hexagonal Mn6CrP4 [No. 187] was studied in r2SCAN, where its states at the Fermi level equals 0.34 per eV per atom. Within r2SCAN, MnCo3H4 [Pm-3m] is found to have a colour CIELAB (L*) of 82, a colour CIELAB (a*) of -1, a colour CIELAB (b*) of 3 and a colour CIELAB (C*) of 3. Within r2SCAN+rVV10 with HSE06 band edges, a Se vacancy in rhombohedral Ge3As2Se6 [No. 166] (6c site (0, 0, 0.19), most favorable growth conditions for this defect) (remark: further charges may be stable) is found to have a formation energy with Fermi level at valence band top (charge +2) of 0.33 eV, a formation energy with Fermi level at valence band top (charge +1) of 0.56 eV and a formation energy with Fermi level at valence band top (charge 0) of 0.39 eV. Within r2SCAN, MnPdNi6 [P-6m2] is found to have a density of states within about 0.2 eV of the Fermi level of 1.035 states/eV per atom, a spin polarisation near the Fermi level of -70.80 % and a largest spin moment on one atom of 3.747 μB. Within r2SCAN+rVV10 shifted to the HSE06 gap, orthorhombic AuAgBaSe2 [No. 67] is found to have a refractive index at 589 nm (along a) of 3.16, a refractive index at 589 nm (along b) of 3.79 and a refractive index at 589 nm (along c) of 3.01. Within r2SCAN+rVV10, glassy Sn0.8In0.12Si0.08Ox (remark: a learned potential made the glass) is found to have a Cahill-Pohl minimum thermal conductivity at 300 K of 0.95 W/(m K), a Cahill-Pohl minimum thermal conductivity at high temperature of 1.1 W/(m K), a longitudinal speed of sound of 5.21 km/s and a transverse speed of sound of 2.65 km/s. Within DD-r2SCANH, rhombohedral ordered Sc0.5In0.5N [No. 166] is found to have a theoretical band gap of 2.1 eV. Within HSE06, monoclinic Ge3P5 [No. 8] is found to have a formation energy of 0.0 eV per atom.